Simulation summary

1. ScRhCuSi2 (I-4m2): DFT (r2SCAN) ΔE$_{hull}$ 46 meV atom⁻¹, cohesive energy of the solid 5.30 eV atom⁻¹, electronic DOS g(E$_F$) 0.60 per eV per atom, bare electronic specific heat coefficient γ 7.15 mJ/(mol K²), mass density 5.94 g cm⁻³
2. hexagonal CuSCN (#186): DFT (r2SCAN) phonon contribution to the entropy (T = 50 K) 12.8 J/(mol K), phonon contribution to the entropy (T = 100 K) 35.6 J/(mol K), phonon contribution to the entropy (T = 200 K) 74.4 J/(mol K), phonon contribution to the entropy (T = 298 K) 103.6 J/(mol K), phonon contribution to the entropy (T = 600 K) 161.6 J/(mol K), phonon contribution to the entropy (T = 1000 K) 208.4 J/(mol K)